DFT results

Task: estimate the BEEF-vdW result for a zirconium dopant on a platinum site in MnP-type platinum monosilicide (1 of 16 replaced).
Answer: N(E) within ~0.4 eV of EF 0.315 states/eV per atom

Q: What does r2SCAN meta-GGA give for rhombohedral CGe₁₁Si₂ (R3m)?
A: The N(E) within ~0.4 eV of EF is 0.056 states/eV per atom.

Task: estimate the r2SCAN meta-GGA result for trigonal LaIrRhO₆ (P312) (remark: not the ground state).
Answer: N(E) within ~0.4 eV of EF 0.397 states/eV per atom, spin polarization around the Fermi energy -38.46 %, maximum site-projected spin moment 1.203 μB and ΔE_mix vs. P-31m LaIr₂O₆ and P-31m LaRh₂O₆ -23.69 meV/atom

Q: What does r2SCAN meta-GGA give for Co substituting for Rh (site 2 of 2) in Ru3Rh (P-6m2) (11.1% Co)?
A: The N(E) within ~0.4 eV of EF is 0.903 states/eV per atom, the spin polarization around the Fermi energy is 1.23 % and the maximum site-projected spin moment is 1.874 μB.

Task: estimate the r2SCAN+D3(BJ)-ATM result for Ti2TaNb8 (C2/m).
Answer: N(E) within ~0.4 eV of EF 1.408 states/eV per atom

Task: estimate the vdW-DF2 result for a gallium dopant on a zinc site (site 3 of 3) in tetragonal SrZn₁₁ (I4₁/amd) (1 of 22 replaced).
Answer: N(E) within ~0.4 eV of EF 0.241 states/eV per atom

Task: estimate the DFT (PBEsol) result for Fe7Co5PtNi (P4mm) (at 5 GPa).
Answer: N(E) within ~0.4 eV of EF 0.954 states/eV per atom, spin polarization around the Fermi energy -59.41 % and maximum site-projected spin moment 2.732 μB

Task: estimate the v2-sregTM result for In6N3PAs2 (P3m1).
Answer: N(E) within ~0.4 eV of EF 0.127 states/eV per atom

Q: What does r2SCAN meta-GGA give for orthorhombic Mg₃WN₃ (Cmcm)?
A: The N(E) within ~0.4 eV of EF is 0.072 states/eV per atom.

Task: estimate the HSE06 hybrid DFT result for orthorhombic RbVSe₂ (Fddd) (remark: doubtful: the run may have ended in a false, metastable or unconverged electronic or spin state).
Answer: N(E) within ~0.4 eV of EF 0.005 states/eV per atom and maximum site-projected spin moment 1.867 μB

Q: What does DFT (PBEsol) give for orthorhombic NiBiSe (Pmn2₁)?
A: The N(E) within ~0.4 eV of EF is 0.543 states/eV per atom, the Hill-averaged shear modulus GH is 37.79 GPa, the modulus of elasticity (Hill average) is 100.3 GPa, the Poisson's ratio νH in the Hill approximation is 0.327, the polycrystalline longitudinal sound velocity is 3.923 km s⁻¹ and the aggregate shear-wave velocity VS is 1.990 km s⁻¹.

Q: What does r2SCAN meta-GGA give for a tungsten dopant on a niobium site (3-fold site) in trigonal Nb₂CuCS₂ (P3m1) (1 of 8 replaced)?
A: The N(E) within ~0.4 eV of EF is 0.265 states/eV per atom.

Q: What does DFT (PBEsol) give for a neutral Cu vacancy (next to 6 Al, 4 Cu and 2 Ni) in NiCu5Al4 (Cm) (30-atom cell)?
A: The N(E) within ~0.4 eV of EF is 0.334 states/eV per atom.

Q: What does DFT (PBEsol) give for monoclinic ScCr₅N₆ (C2/m) (external pressure of 4 GPa)?
A: The N(E) within ~0.4 eV of EF is 0.785 states/eV per atom, the spin polarization around the Fermi energy is 50.74 % and the maximum site-projected spin moment is 2.213 μB.

Q: What does HSE03 give for hexagonal Mg₄LaCu (P-62m)?
A: The N(E) within ~0.4 eV of EF is 0.541 states/eV per atom.

Q: What does HSE06 hybrid DFT give for monoclinic Nb₅Co (P2/m)?
A: The N(E) within ~0.4 eV of EF is 0.719 states/eV per atom.

Q: What does HSE06+D3(BJ) give for HfTiSe3Te (P21/m)?
A: The N(E) within ~0.4 eV of EF is 0.202 states/eV per atom.

Q: What does HSE06 hybrid DFT give for a scandium dopant on a titanium site (next to 3 In, 8 Pd and 3 Ti) in trigonal Ti₂Pd₃In (P-3m1) (1 of 12 replaced)?
A: The N(E) within ~0.4 eV of EF is 0.579 states/eV per atom.

Task: estimate the HSE06 hybrid DFT result for monoclinic Sc₈GaB₁₈ (C2/m) (close dopant pair).
Answer: N(E) within ~0.4 eV of EF 0.207 states/eV per atom

Q: What does DFT (PBEsol) give for orthorhombic Mg₁₀NiRh₇Bi₂ (Imm2) (middle pair)?
A: The N(E) within ~0.4 eV of EF is 0.527 states/eV per atom and the binding energy Eb of the defect pair (negative for attraction) is -0.007 eV.

Q: What does optB86b-vdW give for monoclinic SnGe₂SeTeS (Cm)?
A: The N(E) within ~0.4 eV of EF is 0.083 states/eV per atom.

Task: estimate the revTPSS result for Ga5AlAs4N2 (P3m1).
Answer: N(E) within ~0.4 eV of EF 0.085 states/eV per atom

Q: What does DFT (PBEsol) give for a substitutional ruthenium atom in diamond cubic elemental tin (1 of 32 replaced)?
A: The N(E) within ~0.4 eV of EF is 0.212 states/eV per atom.

Task: estimate the DFT (PBEsol) result for CaMgRh2N2 (Fmmm).
Answer: N(E) within ~0.4 eV of EF 0.400 states/eV per atom, Hill-averaged shear modulus GH 49.24 GPa, modulus of elasticity (Hill average) 131.1 GPa, maximum zone-centre phonon frequency ω_max of the modelled cell 897.0 1/cm, ΔE_mix vs. P42/mmc CaRhN and P42/mmc MgRhN 8.154 meV/atom and Poisson's ratio νH in the Hill approximation 0.331